| compound | space group | case | theory | result |
|---|---|---|---|---|
| Cs2FeSe2 | Ibam, orthorhombic | - | r2SCAN meta-GGA | density 4.470 g/cm³; mean distance to the nearest neighbour 2.914 Å; lattice constant a 7.613 Å; lattice constant b 14.45 Å; lattice constant c 6.476 Å; mean distance from the Cs site to its 10 nearest neighbours 3.792 Å |
| (110)-oriented ZnV3O8 surface | Iba2, orthorhombic | O-terminated, with O and 2 O beneath, from the bulk band edges | r²SCAN+U | surface ionization energy 6.40 eV |
| MgHgBeS3 | P3m1, trigonal | - | DFT-LDA | hole mass (harmonic mean over directions) 0.547 m_e |
| SrMgFe(PO4)2 | P-1 | - | r²SCAN+U and HSE06 | electronic permittivity 2.80; ionic permittivity 6.77; refractive index 1.67; birefringence 0.032; reflectance below the gap 0.064; electronic polarisability 13.9 Å³ per formula unit |
| CaVTeO6 | P-31c, trigonal | - | r2SCAN meta-GGA | shear modulus 49.1 GPa; Young's modulus 128 GPa; Poisson ratio 0.31; density 4.58 g/cm³; hydrostatic bulk modulus 99.2 GPa; universal anisotropy index 1.2 |
| ZrCuSiP | P4/nmm, tetragonal | - | r2SCAN meta-GGA | electron phonon coupling lambda 0.16; three lowest branches share of lambda 8 %; superconducting temperature 0.00 K; superconducting temperature anisotropic 0.00 K; Sommerfeld coefficient with phonon enhancement 1.5 mJ/(K² mol of formula units); states of both spins at Fermi level 0.14 per eV per atom |
| Rh5PdPt6 | Immm | - | r2SCAN meta-GGA | shear modulus 96.1 GPa; Young's modulus 253 GPa; Poisson ratio 0.32; density 16.9 g/cm³; hydrostatic bulk modulus 229 GPa; universal anisotropy index 0.45 |
| ScAl(BO3)2 | R-3, rhombohedral | - | r²SCAN, at 300 K with vibrations | volume at 300 K with vibrations by r2SCAN 9.02 Å³ per atom |
| Bi12GeO20(100) (I23)/beryllium oxide (11-20) (P6_3mc) interface | - | - | r²SCAN+rVV10 | shortest distance across 1.63 Å |
| BaIrO3 | C2/c | - | r2SCAN meta-GGA | states at Fermi level with spin-orbit coupling 0.48 per eV per atom |
| Cs2RbO | P-3m1, trigonal | - | r2SCAN meta-GGA | least plasma energy over polarisations 0.33 eV; ratio of the second-greatest to the greatest of the three principal plasma energies 1; share of sunlight that a flat surface absorbs 69 %; transmittance of daylight through a film 10 nm thick 82 %; plasmonic quality −ε1/ε2 at 633 nm 0.00; reflectance at 633 nm 27 % |
| orthorhombic CaZrO3 | Pnma | - | r2SCAN meta-GGA | rms displacement along one axis at 0 K (Ca) 0.049 Å; rms displacement along one axis at 0 K (Zr) 0.032 Å; rms displacement along one axis at 0 K (O) 0.058 Å |